Calculated properties

| Compound | Space group | Theory | Remark | Result |
|---|---|---|---|---|
| LaAu3Al | P6_3/mmc, No. 194 | r2SCAN | elastically unstable | C11 91.8 GPa; C12 144 GPa; C13 72.7 GPa; C33 133 GPa; C44 22.5 GPa |
| FeTa2F12 | P-1, No. 2 | r2SCAN+U+rVV10 | - | C45 0.3 GPa; C46 0.5 GPa; C56 -5.2 GPa |
| CaMg2Al9 | R-3m, No. 166 | r2SCAN | - | C11 103 GPa; C12 52.3 GPa; C13 43.4 GPa; C33 127 GPa; C44 26.3 GPa; C14 0.5 GPa |
| ZrTi4Ru | C2/m, No. 12 | r2SCAN | - | C44 60.9 GPa; C55 63.3 GPa; C66 70.0 GPa; C15 0.5 GPa; C25 -4.5 GPa; C35 -7.6 GPa |
| Ba2MoO3F4 | Cc, No. 9 | r2SCAN | - | C46 2.7 GPa |
| Sr5Nb5O17 | Pnnm, No. 58 | r2SCAN | - | C44 67.8 GPa; C55 96.5 GPa; C66 38.4 GPa |
| AgNbS4 | P1, No. 1 | r2SCAN | - | C44 7.6 GPa; C55 7.3 GPa; C66 4.6 GPa; C14 -0.3 GPa; C15 -2.0 GPa; C16 -2.3 GPa |
| Ca6NbO8 | Fm-3m, No. 225 | r2SCAN | - | C11 212 GPa; C12 59.7 GPa; C44 69.0 GPa |
| AuGe12Si16P3 | P1 | r2SCAN | - | C45 11.4 GPa; C46 -5.1 GPa; C56 -1.7 GPa |
| Mn2Pd6Sb | C2/m, No. 12 | r2SCAN | - | C11 204 GPa; C12 127 GPa; C13 108 GPa; C22 185 GPa; C23 119 GPa; C33 223 GPa |
| Y4AgSe3 | Cmmm, No. 65 | r2SCAN | - | C44 19.8 GPa; C55 65.7 GPa; C66 20.6 GPa |
| Sr7Ir4O19 | P-1, No. 2 | r2SCAN | - | C24 -2.7 GPa; C25 0.8 GPa; C26 -3.0 GPa; C34 1.2 GPa; C35 6.8 GPa; C36 -5.9 GPa |
| Gd3AlO6 | Cmc2_1, No. 36 | r2SCAN | - | C44 61.5 GPa; C55 54.1 GPa; C66 49.7 GPa |
| Mg2Nb2O7 | P-1, No. 2 | r2SCAN | - | C45 -6.5 GPa; C46 -3.7 GPa; C56 9.5 GPa |
| ZnBeGe2N4 | I-4 | r2SCAN | - | C16 0.5 GPa |
| Y3Rh2AuIn3 | P-62m, No. 189 | r2SCAN | - | C11 127 GPa; C12 94.4 GPa; C13 87.3 GPa; C33 117 GPa; C44 50.8 GPa |
| Sc3AsS2 | Immm, No. 71 | r2SCAN | - | C11 177 GPa; C12 34.7 GPa; C13 85.4 GPa; C22 236 GPa; C23 34.2 GPa; C33 176 GPa |
| Ag4Zn3In | Immm, No. 71 | r2SCAN | - | C11 105 GPa; C12 91.8 GPa; C13 81.3 GPa; C22 140 GPa; C23 51.0 GPa; C33 124 GPa |
| CuAl | P4/mmm, No. 123 | r2SCAN | - | C11 142 GPa; C12 143 GPa; C13 126 GPa; C33 121 GPa; C44 43.6 GPa; C66 105 GPa |
| ordered Cd0.5Zn0.5O | Cmc2_1, No. 36 | r2SCAN | - | C11 223 GPa; C12 82.4 GPa; C13 106 GPa; C22 165 GPa; C23 128 GPa; C33 224 GPa |
| Fe4Rh3Pt2 | C2/m, No. 12 | r2SCAN | - | C46 3.1 GPa |
| La2Fe5B4 | Fmmm, No. 69 | r2SCAN | - | C44 101 GPa; C55 110 GPa; C66 56.5 GPa |
| MnUO4 | Imma | r2SCAN+U | - | C11 232 GPa; C12 30.9 GPa; C13 -1.5 GPa; C22 270 GPa; C23 57.4 GPa; C33 171 GPa |
| Ti2O3 | P-1 | r2SCAN+U | - | C45 -6.3 GPa; C46 0.9 GPa; C56 -5.5 GPa |